Simulation summary

Q: What does LDA give for Mg2Ge5ZnO8 in P4mm (remark: doubtful: the gap is so narrow that the bands may be crossed or inverted)?
A: The theoretical bandgap is 0.09 eV.

Q: What does r²SCAN+U give for CuCo2O4 in Imma (absolute temperature 300 K)?
A: The upper cut-off frequency enclosing 50% of the integrated spectral thermal conductivity κ(ω) is 84 cm-1 and the upper cut-off frequency enclosing 90% of the integrated spectral thermal conductivity κ(ω) is 211 cm-1.

Task: estimate the r2SCAN result for La2AgCuO2S2 in P-4m2.
Answer: nearest-neighbour bond length d(La–O) 2.37 Å, nearest-neighbour bond length d(Ag–S) 2.55 Å and nearest-neighbour bond length d(Cu–S) 2.55 Å

Task: estimate the r2SCAN result for ZrFe5Si3 in P4/mmm.
Answer: DOS(EF) 0.42 per eV per atom

Q: What does r²SCAN+rVV10 give for cubic VN (100) deposited on hexagonal Pt2B (10-10)?
A: The work of separation is 2.25 J m⁻², the minimum interfacial distance is 1.49 Å and the contact potential difference Φ(VN) − Φ(Pt2B) is -1.85 eV.

Task: estimate the r2SCAN result for Y2CuGe in Amm2.
Answer: unscreened free-carrier plasma energy ħω_p 2.48 eV, minimum Drude plasma frequency over polarization directions 1.72 eV, energy of the lowest plasmon mode 13.95 eV, solar absorptance of an opaque sample 52 %, T_lum (film thickness 10 nm) 32 % and bandwidth of hyperbolic dispersion 0.00 eV

Q: What does r²SCAN+U give for SrCo2(PO4)2 in P-1?
A: The bulk/shear modulus ratio is 2.32, the vl is 5.22 km s⁻¹, the transverse sound velocity is 2.73 km s⁻¹, the Debye-averaged speed of sound is 3.05 km s⁻¹, the θ_Debye is 380 K and the minimum lattice contribution to the thermal conductivity is 1.0 W/mK.

Task: estimate the PBEsol result for ordered Ba0.5Sr0.5 in Pmmn.
Answer: formation energy from the elements 0.01 eV per atom

Q: What does r2SCAN give for CrPd9Sn2 in P4/mmm?
A: The number of electrons in occupied 5p states per Sn atom is 2.4 and the occupied Sn 5p band centre relative to EF is -4.36 eV.

Q: What does PBEsol+D3(BJ) give for Ca4As2ClI in R-3m?
A: The formation energy from the elements is -1.69 eV per atom.

Q: What does r2SCAN give for ScGaO2 in P2_1/c?
A: The volume is 13.1 Å3/atom.

Q: What does r2SCAN give for LiAcW2O8 in P-1?
A: The main component Vzz of the EFG tensor at Li is -0.22 ×10²¹ V/m², the EFG asymmetry (Li) is 0.76, the magnitude of CQ(Li) is 0.216 MHz, the highest-frequency Li NQR line is 0.118 MHz, the main component Vzz of the EFG tensor at Ac is 18.9 ×10²¹ V/m² and the EFG asymmetry (Ac) is 0.53.

Q: What does r2SCAN give for CuRhSnS4 in Imma?
A: The hole effective mass along the a axis is 0.49 mₑ, the hole effective mass along the c axis is 1.6 mₑ and the hole effective mass along b is 2.4 mₑ.

Task: estimate the HSE06 result for BiMn2O5 in Pbam.
Answer: theoretical minimum direct energy gap 2.92 eV, ρ_calc 7.14 g/cm^3 and formation energy with respect to competing phases -61 meV atom⁻¹
Experimentally, it has a band gap of 1.2 eV (approximate value) and a density of 7.133 g/cm³ (pycnometry).

Q: What does HSE06 give for interstitial Cr in ZrO2 in P42/nmc (remark: further charges may be stable)?
A: The transition level ε(0/+1) measured from the VBM is 4.96 eV and the transition level ε(0/+1) measured down from the CBM is 0.76 eV.

Task: estimate the r²SCAN with HSE06 band edges result for interstitial O in delta′-SrSiO3 in P21/c (remark: further charges may be stable).
Answer: number of unpaired electrons (q = 0) 0.00, number of unpaired electrons (q = -1) 1 and number of unpaired electrons (q = -2) 0.00

Task: estimate the r2SCAN result for Sc6SiAs2Te3 in C2/m.
Answer: unscreened free-carrier plasma energy ħω_p 3.45 eV, minimum Drude plasma frequency over polarization directions 2.60 eV, energy of the lowest plasmon mode 16.75 eV, solar absorptance of an opaque sample 61 %, T_lum (film thickness 10 nm) 39 % and bandwidth of hyperbolic dispersion 0.16 eV

Q: What does r²SCAN+rVV10 with HSE06 band edges give for fcc Au (111) deposited on rhombohedral CrBr3 (0001) (remark: this method failed a lab check: a barrier's change between two metals on one substrate)?
A: The electron injection barrier is 0.599 eV and the hole injection barrier is 2.40 eV.

Q: What does r2SCAN give for AcOsSi2 in P2_1/m?
A: The volume is 20.4 Å3/atom.

Task: estimate the r2SCAN result for Y2Au2Te in P-6m2.
Answer: elastic constant C33 86.94 GPa, elastic constant C44 7.59 GPa, isotropic Poisson ratio (VRH) 0.407, polycrystalline P-wave velocity 3.228 km s⁻¹, transverse elastic wave velocity in the polycrystal 1.280 km s⁻¹ and Debye temperature derived from elastic moduli 144.4 K

Task: estimate the r²SCAN+U result for CeAl2CmO6 in Imm2.
Answer: Cm 6d PDOS per atom integrated over occupied states 1.1, ε_6d − E_VBM (Cm, occupied states) -5.08 eV, Cm 5f PDOS per atom integrated over occupied states 7.1, ε_5f − E_VBM (Cm, occupied states) -2.97 eV, number of electrons in occupied 2p states per O atom 5.0 and normalized first moment of the occupied O 2p projected density of states about the VBM -4.66 eV

Q: What does SCAN0 give for Ti2PdS6 in P-1?
A: The theoretical smallest direct gap is 2.199 eV.

Q: What does r²SCAN+U+rVV10 give for CsBiMn2I8 in R-3?
A: The E_above_hull is 71 meV atom⁻¹, the ρ_calc is 4.83 g/cm^3 and the formation enthalpy with spin-orbit coupling is -0.804 eV per atom.

Q: What does r²SCAN shifted to the HSE06 gap give for CsRbRhF6 in P3m1?
A: The long-wavelength limit of the optical refractive index n∞ is 1.62, the electronic contribution to the dielectric constant is 2.62, the index of refraction at 589 nm is 1.66, the birefringence in the long-wavelength limit is 0.028, the optical birefringence at 589 nm is 0.049 and the threshold energy for direct absorption of 1 per micrometer is 2.40 eV.